With LAK, we obtain for AgCuAu (I4mm, No. 107) a unit cell volume of 101.6 Å³, a number of atoms in the cell of 6 and a volume per atom of 16.94 Å³. With PBEsol, we obtain for Ta4C3P (R-3m) a unit cell volume (hexagonal axes, Z = 3) of 291.3 Å³ and a volume per atom of 12.14 Å³. Calculations on ZnHgPb2O6 (R3, No. 146) with TM yield a unit cell volume (hexagonal axes) of 403.0 Å³ and a number of formula units Z of 3. With HSEsol, we obtain for Mg4ZnCd3Hg4 (P-43m, No. 215) a unit cell volume (12 atoms) of 277.3 Å³.